DFT results

Al2Ru (Fm-3m) was studied in rSCAN, where its cell volume equals 197.5 Å³ and its number of formula units Z equals 4.
Within HSE, orthorhombic ZrYNO2 (I2_12_12_1) is found to have a volume of the conventional unit cell (Z = 4) of 264.3 Å³.